| Formula | Space group | Case | Method | Remark | Result |
|---|---|---|---|---|---|
| Rh2ScY | Fm-3m | - | r²SCAN | - | unscreened Drude plasma energy 4.85 eV; energy of the lowest plasmon mode 11.37 eV; LSPR quality factor −ε′/ε″ (λ = 633 nm) 0.40; opaque-surface solar absorptance α_sol 41 %; light transmittance τv of a 10 nm layer 44 %; mean imaginary part of the interband dielectric function from 800 to 2500 nm 33 |
| zincite (OZn) | - | As_O | HSE06 | further charges may be stable | PL FWHM (300 K, hole capture, initial charge -1) 0.46 eV |